First-principles data

| Compound | Symmetry | Case | Functional | Remark | Result |
|---|---|---|---|---|---|
| S3 Sb1 Y1 | P21/m | manganese at the antimony position (Mn_Sb) | r²SCAN+rVV10 with HSE06 band edges | further charges may be stable | unpaired electrons (charge -1) 5 |
| Ba2DySbO6 | Fm-3m | Sb vacancy | r²SCAN with HSE06 band edges | - | unpaired electrons (charge -5) 0.00 |
| Hf3ZrO8 | P-1 | Al on Hf's site, site 2i at 0.22 0.21 0.98 | r²SCAN with HSE06 band edges | - | unpaired electrons (charge +1) 0.00; unpaired electrons (charge 0) 1; unpaired electrons (charge -1) 0.00 |
| LiNbO3-type MgTiO3 | R3c | Al on Mg's site | r²SCAN with HSE06 band edges | further charges may be stable | unpaired electrons (charge +1) 0.00; unpaired electrons (charge 0) 1 |
| C12H16CaK2N12O16 | C2/m | nitrogen on the oxygen site (N_O), Wyckoff position 8j (0.2, 0.15, 0.68) | r²SCAN+rVV10 with HSE06 band edges | - | unpaired electrons (charge +1) 0.00; unpaired electrons (charge 0) 1; unpaired electrons (charge -1) 0.00 |
| Ba4 Hf3 O10 | I4/mmm | lanthanum at the barium position (La_Ba), at (0, 0, 0.3) on a 4e lattice site | r²SCAN with HSE06 band edges | further charges may be stable | unpaired electrons (charge +1) 0.00; unpaired electrons (charge 0) 1 |
| As1 P1 Rb2 Zn2 | P-6m2 | phosphorus on the zinc site (P_Zn), on the 1c lattice site with fractional coordinates 1/3, 2/3, 0 | r²SCAN+rVV10 with HSE06 band edges | further charges may be stable | unpaired electrons (charge +1) 0.00; unpaired electrons (charge 0) 1; unpaired electrons (charge -1) 0.00 |
| lithium metatantalate | Pnma | fluorine at the oxygen position (F_O), on the 4c site with fractional coordinates (0.39, 0.25, 0.69) | r²SCAN with HSE06 band edges | further charges may be stable | unpaired electrons (charge +1) 0.00; unpaired electrons (charge 0) 1 |
| As4 Mg1 Sn2 Zn1 | I-4 | iron at the tin position (Fe_Sn), 2b site (0, 0, 0.5) | r²SCAN+rVV10 with HSE06 band edges | - | unpaired electrons (charge 0) 4; unpaired electrons (charge -1) 5 |
| Mo1 O12 Sc6 | R-3 | magnesium at the scandium position (Mg_Sc) | r²SCAN with HSE06 band edges | - | unpaired electrons (charge +2) 1; unpaired electrons (charge +1) 0.00; unpaired electrons (charge -1) 0.00 |
| Al3 N4 Sc1 | Cm | oxygen at the nitrogen position (O_N), on the 2a site, fractional coordinates 0.56, 0, 0.25 | r²SCAN with HSE06 band edges | further charges may be stable | unpaired electrons (charge +1) 0.00; unpaired electrons (charge 0) 1 |
| strontium magnesium tetrafluoride | Cmc21 | lithium at the strontium position (Li_Sr) | r²SCAN with HSE06 band edges | further charges may be stable | unpaired electrons (charge 0) 1; unpaired electrons (charge -1) 0.00 |
| Bi2 O9 Sr4 | P21/c | bismuth vacancy (V_Bi), 2b site (0.5, 0, 0) | r²SCAN with HSE06 band edges | further charges may be stable | unpaired electrons (charge +2) 1; unpaired electrons (charge 0) 1; unpaired electrons (charge -1) 0.00; unpaired electrons (charge -3) 0.00; unpaired electrons (charge -5) 0.00 |
| Cu10Te4S13 | Cm | interstitial S | r²SCAN with HSE06 band edges | - | unpaired electrons (charge +2) 0.00; unpaired electrons (charge +1) 1; unpaired electrons (charge 0) 0.00; unpaired electrons (charge -2) 0.00 |
| Ba5Sb4 | Cmce | Sb vacancy, site 8f at 0 0.11 0.61 | r²SCAN+rVV10 with HSE06 band edges | further charges may be stable | unpaired electrons (charge +1) 0.00; unpaired electrons (charge 0) 1 |
| cristobalite-type boron arsenate | I-4 | interstitial oxygen (O_i) | r²SCAN with HSE06 band edges | - | unpaired electrons (charge +3) 1; unpaired electrons (charge +2) 2; unpaired electrons (charge +1) 1; unpaired electrons (charge 0) 0.00; unpaired electrons (charge -1) 1; unpaired electrons (charge -2) 0.00 |